Computed values

At the r2SCAN level, AuCaZn₂ (space group Cmcm, no. 63) shows an energy above hull (E_hull) of 36 meV atom⁻¹, a cohesion energy of 2.60 eV/atom, an electronic DOS g(EF) of 0.48 per eV per atom, a bare Sommerfeld coefficient of 4.56 mJ/(mol K²), a ρ_calc of 7.87 g cm⁻³ and an E_form (SOC) of -0.504 eV/atom. According to r2SCAN, TaW (space group Cmme, no. 67) has an energy above hull (E_hull) of 63 meV atom⁻¹, a cohesion energy of 8.01 eV/atom, an electronic DOS g(EF) of 0.68 per eV per atom, a bare Sommerfeld coefficient of 3.22 mJ/(mol K²), a ρ_calc of 17.98 g cm⁻³ and an E_form (SOC) of -0.040 eV/atom. At the r2SCAN+U level, Sr4MgFe3O12 (space group Im-3m) shows an energy above hull (E_hull) of 25 meV atom⁻¹, an electronic DOS g(EF) of 0.27 per eV per atom, a bare Sommerfeld coefficient of 12.6 mJ/(mol K²) and a ρ_calc of 5.32 g cm⁻³. According to r2SCAN, AgAu₃Ca (space group Cmcm, no. 63) has an energy above hull (E_hull) of 66 meV atom⁻¹, a cohesion energy of 3.48 eV/atom, an electronic DOS g(EF) of 0.27 per eV per atom, a bare Sommerfeld coefficient of 3.20 mJ/(mol K²), a ρ_calc of 11.71 g cm⁻³ and an E_form (SOC) of -0.432 eV/atom.